First-principles data

DFT-r2SCAN run on SrZrGeO₅ in C2/c, at 300 K finished: lattice thermal conductivity κ_L = 2.2 W m-1 K-1, phonon thermal conductivity of the isotopically pure crystal = 2.3 W m-1 K-1, lattice thermal conductivity κ_L for 100 nm grains = 2.0 W m-1 K-1, lattice thermal diffusivity (D_lat) = 1.0 mm²/s, C_V per unit volume = 2.25 MJ/(m³ K), heat-capacity-weighted mean anharmonic linewidth relative to frequency (%) = 4.3
DFT-r2SCAN run on Sr₂CaF₆ in Immm, at 600 K finished: κ_L along a = 2.8 W m-1 K-1, κ_lat (b axis) = 2.5 W m-1 K-1, phonon thermal conductivity parallel to c = 2.7 W m-1 K-1
DFT-r2SCAN run on RhNbO₄ in I4₁md, at 300 K finished: lattice thermal conductivity κ_L = 11 W m-1 K-1, phonon thermal conductivity of the isotopically pure crystal = 11 W m-1 K-1, lattice thermal conductivity κ_L for 100 nm grains = 7.0 W m-1 K-1, lattice thermal diffusivity (D_lat) = 4.2 mm²/s, C_V per unit volume = 2.72 MJ/(m³ K), heat-capacity-weighted mean anharmonic linewidth relative to frequency (%) = 1.7
r2SCAN+rVV10 run on vacancy-ordered double perovskite cesium chlorostannate, at 300 K finished: lattice thermal conductivity κ_L = 0.73 W m-1 K-1, phonon thermal conductivity of the isotopically pure crystal = 0.74 W m-1 K-1, lattice thermal conductivity κ_L for 100 nm grains = 0.63 W m-1 K-1, lattice thermal diffusivity (D_lat) = 0.56 mm²/s, C_V per unit volume = 1.30 MJ/(m³ K), heat-capacity-weighted mean anharmonic linewidth relative to frequency (%) = 5.0